Calculated properties

niobium diselenide [#166] / PBE+D3(BJ) / unit cell volume (hexagonal axes) 191.7 Å³ / number of atoms in the cell 9 / volume per atom 21.30 Å³
Cd2SnGeAs4 [I-42m] / HSE06 / cell volume V (16 atoms) 429.2 Å³
Nb-Co-Cu compound Nb2CoCu [#139] / PBEsol / cell volume V (16 atoms) 225.8 Å³
cesium sodium osmium oxide (CsNaOsO4) [#82] / optPBE-vdW / volume of the unit cell 331.5 Å³ / number of atoms in the cell 14
magnesium zinc oxide (Mg3ZnO4) [#215] / rigid-ion Morse (force field) / unit cell volume 96.02 Å³ / number of formula units Z 1
BaSr3S4 [Cmmm] / PET-OMat-S+D3(BJ) (machine-learned potential) / unit cell volume 453.0 Å³ / number of atoms in the cell 16 / volume per atom 28.31 Å³
potassium hypophosphite [#15] / r2SCAN+rVV10 / volume of the conventional unit cell (Z = 4) 323.5 Å³ / volume per atom 13.48 Å³
Th3Pd4Cu4 [Immm] / PBEsol / volume of the conventional unit cell (Z = 2) 404.6 Å³
Nb-Al compound NbAl [#12] / r2SCAN / unit cell volume 66.70 Å³ / number of formula units Z 2
rubidium scandium telluride (RbScTe2) [#194] / PBEsol / volume of the unit cell 262.9 Å³ / number of atoms in the cell 8
Au-Ag-Sn compound AuAgSn2 [#51] / MACE-MPA-0 (machine-learned potential) / conventional cell volume 191.9 Å³ / number of atoms in the cell 8
LiV2F7 [C2/c] / r2SCAN+rVV10 / volume of the conventional unit cell 444.0 Å³ / number of formula units Z 4
GeSi3O8 [#71] / PBE / volume of the conventional unit cell 203.0 Å³ / number of atoms in the cell 24
boron phosphate [#13] / r2SCAN / cell volume 351.4 Å³ / number of formula units Z 6
Mg2Cd5O7 [Imm2] / PBEsol / unit cell volume 416.7 Å³ / number of atoms in the cell 28
Li2NaTaSe2S2 [#42] / PBEsol / unit-cell volume 777.9 Å³ / number of atoms in the cell 32 / volume per atom 24.31 Å³
barium hafnium oxide (Ba2HfO4) [#139] / LDA / cell volume 225.3 Å³ / number of formula units Z 2
ruthenium nitride (Ru2N) [#166] / PET-OMAD-S (machine-learned potential) / unit cell volume (hexagonal axes, Z = 3) 97.19 Å³
titanium yttrium aluminum oxide (Ti2YAl3O9) [#65] / SevenNet-l3i5 (machine-learned potential) / volume of the unit cell 298.4 Å³ / number of atoms in the cell 30
Al5P3As2 [R3m] / GFN1-xTB (tight binding) / cell volume V (hexagonal axes) 643.7 Å³ / number of formula units Z 3
Cu4MnSi2S7 [C2] / HSE06 / conventional cell volume 514.4 Å³ / number of atoms in the cell 28
CsAlC2O6 [R-3] / LDA / volume of the conventional unit cell (hexagonal axes) 372.9 Å³ / number of formula units Z 3
AlGa4P3As2 [#160] / AM05 / unit cell volume (hexagonal axes) 649.7 Å³ / number of atoms in the cell 30
potassium copper sulfide (KCuS) [#62] / PBEsol / cell volume 344.6 Å³ / number of atoms in the cell 12 / volume per atom 28.72 Å³
Na2Sr2HgPo2Te [R-3m] / r2SCAN+rVV10 / volume of the conventional unit cell (hexagonal axes) 798.2 Å³ / number of atoms in the cell 24
Ru-Pt-Rh-Ni compound RuPtRh2Ni2 [#12] / PBEsol / unit-cell volume 153.6 Å³ / number of formula units Z 2
LaGa6 [Cmcm] / r2SCAN / unit cell volume (Z = 4) 570.9 Å³ / volume per atom 20.39 Å³
InAlPSb [#115] / WC / unit cell volume (8 atoms) 219.5 Å³ / volume per atom 27.44 Å³
Ca6Si2O [#225] / SevenNet-l3i5 (machine-learned potential) / cell volume V (Z = 4) 875.8 Å³
BiTiSiO5 [P212121] / r2SCAN+U+rVV10 / cell volume 393.0 Å³ / number of formula units Z 4
Hf-V-Fe-Al compound Hf2VFeAl2 [#38] / r2SCAN / volume of the unit cell (24 atoms) 392.2 Å³ / volume per atom 16.34 Å³
Ti2N2O [Cmc21] / MS0 / cell volume 329.6 Å³ / number of atoms in the cell 20